Computed values

| crystal | symmetry | theory | remark | result |
|---|---|---|---|---|
| Ba6In5N | No. 167 | r2SCAN+rVV10 | - | unit cell volume (hexagonal axes, Z = 6) 2573 Å³; volume per atom 35.73 Å³ |
| ZnFe5O8 | No. 216 | DFT (r2SCAN) | - | unit cell volume (56 atoms) 591.4 Å³ |
| Hf2PdSi2 | No. 71 | HSEsol | - | unit cell volume (Z = 2) 161.8 Å³ |
| Sr2Pd4As3Pb | P-4m2 | PET-MAD-S 1.6 (machine-learned potential) | - | unit cell volume (Z = 1) 210.3 Å³ |
| Ca4PtN3 | No. 38 | r2SCAN+rVV10 | - | unit cell volume (16 atoms) 313.3 Å³ |
| Mg2Ir2Si | No. 71 | DFT (PBEsol) | - | unit cell volume (Z = 2) 164.6 Å³ |
| MgMn5Ti(PO4)6 | P1 | r2SCAN+U | - | unit cell volume (Z = 1) 450.3 Å³ |
| LiNbO3-type ZnSnO3 | - | DFT (r2SCAN) | - | unit cell volume (hexagonal axes, Z = 6) 337.2 Å³ |
| Fe5GaAl2 | No. 139 | DFT (r2SCAN) | - | unit cell volume (Z = 2) 200.6 Å³ |
| IrRhCuSi | F-43m | r2SCAN-L | - | unit cell volume 205.4 Å³; number of formula units Z 4 |
| alpha-GeTe | - | RPBE | - | unit cell volume (hexagonal axes) 177.8 Å³; number of formula units Z 3; volume per atom 29.64 Å³ |
| VFeRhPt | No. 47 | DFT (r2SCAN) | doubtful | unit cell volume 54.69 Å³; number of atoms in the cell 4; volume per atom 13.67 Å³ |
| InGa2Al3As6 | No. 156 | HISS | - | unit cell volume (Z = 1) 281.0 Å³ |
| V2N | No. 136 | hybrid DFT (HSE06) | - | unit cell volume 61.75 Å³; number of atoms in the cell 6 |
| PbZn4Se2Te3 | No. 160 | DFT (PBEsol) | - | unit cell volume (hexagonal axes, Z = 3) 858.5 Å³ |
| GdZn3O4 | P3 | DFT (r2SCAN) | - | unit cell volume (Z = 9) 958.3 Å³ |
| Ca3B2N3 | No. 65 | DFT (r2SCAN) | - | unit cell volume 217.4 Å³; number of formula units Z 2 |
| Ni2Ga3 | No. 164 | DFT (PBE) | - | unit cell volume (Z = 1) 70.97 Å³; volume per atom 14.19 Å³ |
| GdSbO4 | No. 13 | DFT (PBEsol) | - | unit cell volume (Z = 2) 153.4 Å³ |
| CsKF2 | P4/mmm | DFT (PBEsol) | - | unit cell volume 92.17 Å³; number of formula units Z 1; volume per atom 23.04 Å³ |
| CsSrVO4 | P21/m | DFT (r2SCAN) | - | unit cell volume 280.3 Å³; number of atoms in the cell 14 |
| cubic TiC | - | revPBE | - | unit cell volume 82.62 Å³; number of formula units Z 4 |
| FeCo | No. 38 | hybrid DFT (HSE06) | doubtful: it relaxed to a cell whose proportions differ from the given one's by over 8% | unit cell volume (Z = 6) 148.9 Å³ |
| NaTl2F3 | I4/mmm | r2SCAN+rVV10 | - | unit cell volume (Z = 2) 218.8 Å³; volume per atom 18.23 Å³ |